MgZnNI (space group Pnma), 300 K; r2SCAN meta-GGA; κL ∥ a (within one 100 nm grain): 2.3 W/mK; lattice contribution to the thermal conductivity along b within one grain of size 100 nm: 2.4 W/mK; grain-interior phonon thermal conductivity parallel to c at 100 nm grain size: 1.6 W/mK
ZnNiAl4O8 (space group R3m), 300 K; r2SCAN+U; κL ∥ a (within one 100 nm grain): 4.7 W/mK; lattice contribution to the thermal conductivity along b within one grain of size 100 nm: 4.7 W/mK; grain-interior phonon thermal conductivity parallel to c at 100 nm grain size: 3.8 W/mK
RbAsO2 (space group Pbcm), 300 K; r2SCAN meta-GGA; κL ∥ a (within one 100 nm grain): 0.50 W/mK; lattice contribution to the thermal conductivity along b within one grain of size 100 nm: 1.1 W/mK; grain-interior phonon thermal conductivity parallel to c at 100 nm grain size: 4.2 W/mK
CaLaAgTe2Se (space group Cmcm), 300 K; r2SCAN+rVV10; κL ∥ a (within one 100 nm grain): 1.0 W/mK; lattice contribution to the thermal conductivity along b within one grain of size 100 nm: 0.53 W/mK; grain-interior phonon thermal conductivity parallel to c at 100 nm grain size: 0.65 W/mK
Ba2Zr3O8 (space group C2/m), 600 K; r2SCAN meta-GGA; κL ∥ a (within one 100 nm grain): 1.6 W/mK; lattice contribution to the thermal conductivity along b within one grain of size 100 nm: 2.1 W/mK; grain-interior phonon thermal conductivity parallel to c at 100 nm grain size: 2.4 W/mK
Sr3Ge2P4 (space group P21/c), at 600 K; r2SCAN+rVV10; κL ∥ a (within one 100 nm grain): 1.6 W/mK; lattice contribution to the thermal conductivity along b within one grain of size 100 nm: 1.5 W/mK; grain-interior phonon thermal conductivity parallel to c at 100 nm grain size: 1.9 W/mK
ZnSnF6 (space group R-3), at 300 K; r2SCAN meta-GGA; κL ∥ a (within one 100 nm grain): 3.7 W/mK; lattice contribution to the thermal conductivity along b within one grain of size 100 nm: 3.7 W/mK; grain-interior phonon thermal conductivity parallel to c at 100 nm grain size: 5.1 W/mK
Ba2SnS3F2 (space group Pnma), at 600 K; r2SCAN meta-GGA; κL ∥ a (within one 100 nm grain): 1.2 W/mK; lattice contribution to the thermal conductivity along b within one grain of size 100 nm: 0.95 W/mK; grain-interior phonon thermal conductivity parallel to c at 100 nm grain size: 0.84 W/mK